DFT results

Within PBEsol, TaMo4CN4 (space group P3m1) is found to have an elastic constant C<sub>33</sub> of 809.5 GPa, an elastic constant C<sub>44</sub> of 171.4 GPa and a Poisson's ratio (Hill) of 0.258.
The (001) surface plane of DyPd2Ga (space group No. 62) (2 Pd termination above DyGa) was studied in r2SCAN, where its E<sub>vac</sub> − E<sub>F</sub> equals 3.62 eV.
Within r2SCAN, the calcium nitride Ca<sub>3</sub>N<sub>2</sub> (space group R-3c, No. 167) is found to have an E<sub>form</sub> of -0.94 eV per atom. Measurements on Ca3N2 (Ia-3) find a formation enthalpy of -439.3 kJ/mol (single crystal, 298 K).
A Se<sub>As</sub> center in Al<sub>2</sub>Ga<sub>2</sub>As<sub>2</sub>O<sub>9</sub> (space group Pbam, No. 55) was studied in r2SCAN with HSE06 band edges, where its emission FWHM at 300 K for hole capture in charge state -1 equals 0.72 eV.
Within HSE06, YBiSe3 (space group R3m) is found to have a theoretical bandgap energy of 1.57 eV.
Within r2SCAN, the magnesium palladium telluride MgPdTe (space group F-43m, No. 216) is found to have a bulk modulus B of 83 GPa.
CuBaSbSe<sub>3</sub> (space group P2<sub>1</sub>/m, No. 11) was studied in r2SCAN+rVV10, where its elastic stiffness C46 equals -0.5 GPa.
AlLiSiTe<sub>4</sub> (space group I-4, No. 82) was studied in r2SCAN, where its V/N equals 31.4 Å³ per atom.
Within r2SCAN, HoRh3B2 (space group P6/mmm) is found to have a rigidity modulus of 115 GPa and a Young modulus of 295 GPa.
the sodium plutonium fluoride Na<sub>2</sub>PuF<sub>6</sub> (space group Immm, No. 71) was studied in r2SCAN, where its magnetization equals 0.38 T.
Within MS1, the Rh-Co compound Rh<sub>4</sub>Co<sub>5</sub> (space group I4/mmm, No. 139) (remark: doubtful: it includes the strain energy of another functional's geometry) is found to have an E<sub>form</sub> of -0.04 eV per atom.
Within r2SCAN, Na2MgHfSe4 (space group P2/m) is found to have an electric field gradient V<sub>zz</sub> at Mg of 0.60 ×10²¹ V/m², an EFG asymmetry (Mg) of 0.02, an abs(C<sub>Q</sub>) for Mg of 2.91 MHz, a frequency of the uppermost Mg NQR line of 0.873 MHz, an electric field gradient V<sub>zz</sub> at Hf of -12.0 ×10²¹ V/m² and an EFG asymmetry (Hf) of 0.04.